Simulation summary

| crystal | symmetry | functional | absorption threshold for vertical transitions at α = 1 μm⁻¹ [eV] | calculated blueshift of the absorption onset from the bandgap [eV] | absorption threshold for vertical transitions at α = 10 μm⁻¹ [eV] | optical absorption coefficient for vertical transitions at a wavelength of 589 nm [per μm] | limiting efficiency of a 0.5-micrometre-thick solar cell based on the direct absorption spectrum [%] |
|---|---|---|---|---|---|---|---|
| SrH2Br4 | No. 122 | r2SCAN+rVV10 shifted to the HSE06 gap | 5.67 | 0.28 | 6.09 | 0.00 | 0.0 |
| PbK2RbF8 | No. 10 | r2SCAN shifted to the HSE06 gap | 4.58 | 0.28 | 4.75 | 0.00 | 0.0 |
| HfV2O6 | Cm | r2SCAN+U shifted to the HSE06 gap | 2.85 | 0.07 | 4.85 | 0.00 | 5.8 |
| Mn2HgRb3Cl9 | No. 164 | r2SCAN+U+rVV10 shifted to the HSE06 gap | 2.98 | 0.18 | 3.84 | 0.00 | 4.8 |